DFT results

r2SCAN+D4 run on Sr2CaAs2O8 (R-3m, #166) (remark: doubtful: it includes the strain energy of another functional's geometry) finished: ΔHf = -2.56 eV atom⁻¹